First-principles data

Y₂Pd₄AlGa₃ (space group Amm2, orthorhombic) was studied in HSEsol, where its average DOS within approximately ±0.2 eV of the Fermi level equals 0.508 states/eV per atom. Within r2SCAN meta-GGA, SnGe₅C₂ (space group Cmm2, orthorhombic) (under an applied pressure of 8 GPa) (remark: doubtful: the cell's symmetry or starting geometry may have kept it from a lower structure) is found to have an average DOS within approximately ±0.2 eV of the Fermi level of 0.201 states/eV per atom. the Zr₄CoGa (101) surface (space group P4/mcc, tetragonal) (6.2-Å-thick slab) was studied in vdW-DF3-opt1, where its average DOS within approximately ±0.2 eV of the Fermi level equals 1.238 states/eV per atom. BaPd₂Cu₃ (space group P6/mmm, hexagonal) (keeping the BaNi₂Cu₃ lattice) was studied in DFT-LDA, where its average DOS within approximately ±0.2 eV of the Fermi level equals 0.271 states/eV per atom. Within r2SCAN meta-GGA, Cu₂ZnVS₄ (space group I4̄, tetragonal) is found to have an average DOS within approximately ±0.2 eV of the Fermi level of 0.313 states/eV per atom, a spin polarization around the Fermi energy of 99.97 % and a maximum atom-resolved spin moment of 1.354 Bohr magnetons. AlGeTe2 (space group R-3m) (on the lattice of InGeTe2) was studied in DFT (PBEsol), where its average DOS within approximately ±0.2 eV of the Fermi level equals 0.405 states/eV per atom and its Fermi-surface average of v_F equals 7.293 10⁵ m/s. Within WC, a thin (001)-oriented layer of TaPt₂ (~10 Å thick) is found to have an average DOS within approximately ±0.2 eV of the Fermi level of 0.582 states/eV per atom. Ca2AlO4 (space group I4/mmm) was studied in DFT (PBEsol), where its average DOS within approximately ±0.2 eV of the Fermi level equals 0.910 states/eV per atom. Within HISS, scandium monogermanide (space group Cmcm, orthorhombic) is found to have an average DOS within approximately ±0.2 eV of the Fermi level of 0.362 states/eV per atom and a Fermi-surface average of v_F of 6.277 10⁵ m/s. Ce2Pt4ZnSn3 (space group P-4m2) was studied in r2SCAN meta-GGA, where its average DOS within approximately ±0.2 eV of the Fermi level equals 1.812 states/eV per atom, its spin polarization around the Fermi energy equals 69.18 % and its maximum atom-resolved spin moment equals 0.774 Bohr magnetons. Within WC, RhPt₂Cu₄Ni (space group I4/mmm, tetragonal) (-1.5% (001) biaxial strain) is found to have an average DOS within approximately ±0.2 eV of the Fermi level of 1.381 states/eV per atom. NbW₂CN₂ (space group Amm2, orthorhombic) (-3% strain along the [100] axis, no transverse cell relaxation) was studied in r2SCAN meta-GGA, where its average DOS within approximately ±0.2 eV of the Fermi level equals 0.298 states/eV per atom, its elastic strain energy equals 27.49 meV per atom and its σ_uniaxial (tensile > 0) equals -28.25 GPa. Within DFT-LDA, the V₂CuGa (001) surface (space group P2₁/m, monoclinic) (8.3-Å-thick slab) is found to have an average DOS within approximately ±0.2 eV of the Fermi level of 0.822 states/eV per atom. Within HSE06 hybrid DFT, TaNiSi (space group P6̄2m, hexagonal) (keeping the ZrNiSi lattice) is found to have an average DOS within approximately ±0.2 eV of the Fermi level of 0.495 states/eV per atom. Within HSE06 hybrid DFT, MoCo (space group R3̄m, rhombohedral) (remark: not the ground state) is found to have an average DOS within approximately ±0.2 eV of the Fermi level of 0.520 states/eV per atom, a spin polarization around the Fermi energy of -2.36 % and a maximum atom-resolved spin moment of 1.930 Bohr magnetons. The (11-20) surface of HfPdNiAl (space group P-3m1) (10.4 Å film) was studied in r2SCAN meta-GGA, where its average DOS within approximately ±0.2 eV of the Fermi level equals 0.577 states/eV per atom. Within TPSS, Zr₂PtNiSi₄ (space group Pm, monoclinic) (+3% (100) biaxial strain) is found to have an average DOS within approximately ±0.2 eV of the Fermi level of 0.536 states/eV per atom. Ti₅Ta₄Co (space group P4/mmm, tetragonal) was studied in TM, where its average DOS within approximately ±0.2 eV of the Fermi level equals 1.511 states/eV per atom. Within WC, vanadium monohydride (space group Cccm, orthorhombic) is found to have an average DOS within approximately ±0.2 eV of the Fermi level of 0.344 states/eV per atom and a Fermi-surface average of v_F of 4.132 10⁵ m/s. Sn2TiSe3Te3 (space group Cm) was studied in rev-vdW-DF2, where its average DOS within approximately ±0.2 eV of the Fermi level equals 0.355 states/eV per atom. Within MS-PBEl, V₂Se₃ (space group R3̄, rhombohedral) is found to have an average DOS within approximately ±0.2 eV of the Fermi level of 0.770 states/eV per atom, a spin polarization around the Fermi energy of 67.98 % and a maximum atom-resolved spin moment of 2.076 Bohr magnetons. Mg₅In (space group P6̄2m, hexagonal) was studied in r2SCAN meta-GGA, where its average DOS within approximately ±0.2 eV of the Fermi level equals 0.450 states/eV per atom, its ħω_p (directional average) equals 7.123 eV, its Drude plasma frequency for light polarized in the basal plane equals 7.228 eV, its c-axis unscreened plasma energy equals 6.907 eV, its direction-averaged ρλ equals 10.00 10⁻¹⁶ Ω m² and its in-plane ρλ product equals 10.02 10⁻¹⁶ Ω m². Within DFT-LDA, Pd₃Sn₂S₂ (space group R3̄m, rhombohedral) is found to have an average DOS within approximately ±0.2 eV of the Fermi level of 0.461 states/eV per atom. Zr₂CuZn (space group P4/mmm, tetragonal) (keeping the Zr₂AuZn lattice) was studied in TPSS, where its average DOS within approximately ±0.2 eV of the Fermi level equals 1.148 states/eV per atom and its Fermi-surface average of v_F equals 2.977 10⁵ m/s.